Calculated properties

YIn3N4 (space group Pm-3m) (keeping the ScIn3N4 lattice) was studied in DFT-r2SCAN, where its Poisson's ratio (Voigt–Reuss–Hill average) equals 0.263, its aggregate compressional wave velocity VP equals 7.055 km s⁻¹, its polycrystalline transverse sound velocity equals 4.001 km s⁻¹ and its ΘD (elastic) equals 572.1 K. Hf5W2 (space group R-3m) was studied in DFT-PBEsol, where its Poisson's ratio (Voigt–Reuss–Hill average) equals 0.399, its aggregate compressional wave velocity VP equals 3.415 km s⁻¹, its polycrystalline transverse sound velocity equals 1.402 km s⁻¹ and its ΘD (elastic) equals 176.0 K. antiperovskite Sr3SnO was studied in PET-OMAD-S (machine-learned potential), where its Poisson's ratio (Voigt–Reuss–Hill average) equals 0.200, its aggregate compressional wave velocity VP equals 4.375 km s⁻¹, its polycrystalline transverse sound velocity equals 2.678 km s⁻¹ and its ΘD (elastic) equals 295.7 K.